| Compound | Symmetry | Functional | Remark | Result |
|---|---|---|---|---|
| Co<sub>2</sub>In<sub>3</sub> | P-3m1 | DFT (LDA) | - | cell volume V (5 atoms) 83.62 Å³ |
| AgGe2P3 | Cc | DFT (r2SCAN) | - | unit cell volume 500.1 Å³; number of formula units Z 4 |
| AgNa<sub>2</sub>O<sub>4</sub>Ta | P2/c | DFT (r2SCAN) | - | cell volume 202.9 Å³; number of formula units Z 2 |
| Cu2SrGeS4 | I-42m | DFT-PBEsol | - | cell volume V (16 atoms) 319.0 Å³; volume per atom 19.93 Å³ |
| HLiSn | P2<sub>1</sub>/m | PET-OMat-S (machine-learned potential) | - | volume of the unit cell (6 atoms) 102.2 Å³; volume per atom 17.04 Å³ |
| I<sub>2</sub>RbTl | R-3m | DFT-PBEsol | doubtful: it relaxed to a cell whose proportions differ from the given one's by over 8% | unit cell volume (hexagonal axes) 536.3 Å³; number of formula units Z 3 |
| Rh<sub>3</sub>W | P6<sub>3</sub>/mmc | HSEsol | - | unit cell volume (Z = 2) 108.4 Å³; volume per atom 13.55 Å³ |
| Na3Sr5Nb4V4O24 | C2 | DFT (r2SCAN) | - | unit cell volume 961.6 Å³; number of atoms in the cell 80 |
| RuNiGeSi | Pm | DFT-PBE | - | unit cell volume (8 atoms) 109.9 Å³ |
| Zn5Al2 | C2/c | DFT (r2SCAN) | - | unit cell volume 421.8 Å³; number of formula units Z 4; volume per atom 15.06 Å³ |
| Ag<sub>2</sub>Au<sub>4</sub>Cd<sub>3</sub> | C2/m | hybrid DFT (HSE06) | - | cell volume V 331.9 Å³; number of formula units Z 2 |
| hexagonal Li<sub>3</sub>Sb | P6<sub>3</sub>/mmc | PET-MAD-S 1.6 (machine-learned potential) | - | unit cell volume 156.8 Å³; number of atoms in the cell 8 |
| KNa<sub>2</sub>PS<sub>4</sub> | I-42m | DFT (r2SCAN) | - | volume of the unit cell (Z = 2) 399.3 Å³ |
| LaORh<sub>2</sub>Si<sub>2</sub> | I4/mmm | DFT (r2SCAN) | - | unit cell volume 191.8 Å³; number of atoms in the cell 12 |
| KRhBr6 | R-3 | DFT (r2SCAN) | - | volume of the unit cell (hexagonal axes, Z = 3) 677.5 Å³; volume per atom 28.23 Å³ |
| MgNi<sub>2</sub>Sb | Fm-3m | DFT (r2SCAN) | - | unit-cell volume 228.2 Å³; number of formula units Z 4 |